DFT results

- orthorhombic Cs$_2$Mg$_3$S$_4$ (space group Ibam, #72): r2SCAN+rVV10 volume of the unit cell 991.8 Å³, number of formula units Z 4
- delafossite copper indium oxide (space group R$\bar{3}$m, #166): revTPSS unit cell volume (hexagonal axes) 165.6 Å³, number of formula units Z 3
- monoclinic NaLiB$_2$O$_4$ (space group P2$_1$/c, #14): r2SCAN+rVV10 unit cell volume 305.6 Å³, number of atoms in the cell 32
- monoclinic LaLuS$_2$F$_2$ (space group C2/m, #12): r2SCAN meta-GGA unit cell volume 428.1 Å³, number of formula units Z 4
- Y6C2N (space group C2/m): r2SCAN+rVV10 unit cell volume (Z = 2) 398.5 Å³, volume per atom 22.14 Å³
- orthorhombic SrCaZn (space group Pnma, #62): r2SCAN meta-GGA volume of the conventional unit cell (Z = 4) 410.2 Å³
- SrGaPbH (space group P3m1): HSE06 hybrid DFT unit cell volume 91.68 Å³, number of atoms in the cell 4
- rhombohedral Rb$_3$EuF$_6$ (space group R$\bar{3}$m, #166): r2SCAN meta-GGA unit cell volume (hexagonal axes) 704.7 Å³, number of formula units Z 3